Calculated properties

| compound | space group | case | method | E_surf [J/m^2] |
|---|---|---|---|---|
| O4 Pd1 Pt1 Rb2 (010) surface | Amm2, orthorhombic | 7.3 Å thin film | r²SCAN | 0.22 |